DFT results

1. Cr2NbO24P6V3 (P1, triclinic): r2SCAN+U mean Bader charge on chromium atoms 1.59 e, mean Bader charge on niobium atoms 2.97 e, mean Bader charge on vanadium atoms 2.08 e, mean Bader charge on phosphorus atoms 3.90 e, mean Bader charge on oxygen atoms -1.49 e
2. Sc2HfNbN4 (P2/m): r²SCAN magnitude of C_Q(Nb) 11.6 MHz, highest ν_NQR(Nb) 1.81 MHz
3. Ce2Pt7Si4 (Pnma, orthorhombic): r²SCAN Ce 5d PDOS at E_F (states/eV/Ce atom) 0.36, Ce 4f PDOS at E_F (states/eV/Ce atom) 1.81, Pt 5d PDOS at E_F (states/eV/Pt atom) 0.18, Si 3p PDOS at E_F (states/eV/Si atom) 0.25
4. ordered Sc0.5In0.5N (R3m, rhombohedral), +1.5% strain along [0001], no Poisson relaxation: GW (G0W0@HSE06) calculated energy band gap 2.31 eV
5. SnGe2F6 (C2/c), electrons: r2SCAN with spin–orbit coupling 600 K Seebeck coefficient when doped to 1e+18 carriers per cubic centimeter -657 uV/K, 600 K Seebeck coefficient when doped to 1e+19 carriers per cubic centimeter -459 uV/K, 600 K Seebeck coefficient when doped to 1e+20 carriers per cubic centimeter -266 uV/K, 600 K Seebeck coefficient when doped to 1e+21 carriers per cubic centimeter -102 uV/K
6. AlBr4Li (I-4, tetragonal): r2SCAN+rVV10 CBM effective mass 0.42 mₑ
7. CaClI (C2/m), +1.5% uniaxial strain along [001]: r2SCAN+D3(BJ) lowest ω_opt(Γ) (< 0 if imaginary) 42.75 cm-1
8. BiGd3O7 (Cmcm, orthorhombic): r²SCAN elastic tensor component C11 239 GPa, elastic tensor component C12 92.2 GPa, elastic tensor component C13 104 GPa, elastic tensor component C22 265 GPa, elastic tensor component C23 110 GPa, elastic tensor component C33 264 GPa
9. MnTcO4Cl (C2/m): r2SCAN+U CBM effective mass 8.60 mₑ
10. Cl8HgK2Re (P2/m, monoclinic): r2SCAN+rVV10 mean Bader charge on potassium atoms 0.87 e, mean Bader charge on mercury atoms 0.92 e, mean Bader charge on rhenium atoms 1.86 e, mean Bader charge on chlorine atoms -0.56 e
11. silicon aluminum calcium oxynitride glass (Al/(Si+Al+Ca) = 0.18, Ca/(Si+Al+Ca) = 0.14, N/(N+O) = 0.25): r2SCAN+rVV10 (remark: a learned potential made the glass) density ρ 2.787 g/cm³, E-modulus 121.485 GPa, mean number of nearest neighbours around a cation 4.404, bond length averaged over all bonds 1.851 Å, E_form -2.558 eV per atom
12. skutterudite CeFe4P12: r2SCAN0 formation enthalpy -0.37 eV per atom